{"formula": "Au2 Ba1 Se4 Sn1", "sg": "C2221", "xc": "r2SCAN+rVV10", "calculated band gap E_g [eV]": 0.94}
{"formula": "Ag1 Ba1 F1 S1", "sg": "P4/nmm", "xc": "GW (G0W0@r2SCAN)", "calculated band gap E_g [eV]": 2.83}
{"formula": "Fe1 In3", "sg": "P42/mnm", "xc": "r2SCAN meta-GGA", "calculated band gap E_g [eV]": 0.00}
{"formula": "Gd1 Hg1 K1 S3", "sg": "Cmcm", "xc": "r2SCAN+rVV10", "calculated band gap E_g [eV]": 2.18}